Simulation summary

Crystal; Symmetry; Theory; Result
Bi2Se2S; P-3c1, No. 165; rev-vdW-DF2; "sliding barrier ΔE_slide 0.58 meV/Å²; interlayer sliding barrier (at the harder gap if there are two) 0.58 meV/Å²"
BiInS; C2/m, No. 12; optB86b-vdW; "sliding barrier ΔE_slide 2.85 meV/Å²; interlayer sliding barrier (at the harder gap if there are two) 2.85 meV/Å²"
Rb2Pt2Ge; R-3m, No. 166; optB86b-vdW; "sliding barrier ΔE_slide 0.09 meV/Å²; interlayer sliding barrier (at the harder gap if there are two) 0.09 meV/Å²"
Cu2CrS4; P-42m, No. 111; r2SCAN+rVV10; "sliding barrier ΔE_slide 6.53 meV/Å²; interlayer sliding barrier (at the harder gap if there are two) 6.53 meV/Å²"
ZrTe5; Cmcm, No. 63; r2SCAN+D4; "sliding barrier ΔE_slide 2.95 meV/Å²; interlayer sliding barrier (at the harder gap if there are two) 2.95 meV/Å²"
SrIF; R-3m, No. 166; vdW-DF-cx; "sliding barrier ΔE_slide 0.95 meV/Å²; interlayer sliding barrier (at the harder gap if there are two) 0.95 meV/Å²"
3R-MoS2; R3m; rev-vdW-DF2; "sliding barrier ΔE_slide 1.90 meV/Å²; interlayer sliding barrier (at the harder gap if there are two) 1.90 meV/Å²"
Ge2AsTe3Cl; R-3m, No. 166; r2SCAN+D4; "sliding barrier ΔE_slide 1.58 meV/Å²; interlayer sliding barrier (at the harder gap if there are two) 1.68 meV/Å²"
P15S2; P21/c; r2SCAN+rVV10; sliding barrier ΔE_slide 1.50 meV/Å²
Te2Se; P3m1; r2SCAN+D4; "sliding barrier ΔE_slide 2.52 meV/Å²; interlayer sliding barrier (at the harder gap if there are two) 2.52 meV/Å²"
Nb3MoSe8; P63/mmc; r2SCAN+rVV10; "sliding barrier ΔE_slide 2.46 meV/Å²; interlayer sliding barrier (at the harder gap if there are two) 2.46 meV/Å²"
BSCl; P-3m1, No. 164; optB86b-vdW; "sliding barrier ΔE_slide 0.81 meV/Å²; interlayer sliding barrier (at the harder gap if there are two) 1.40 meV/Å²"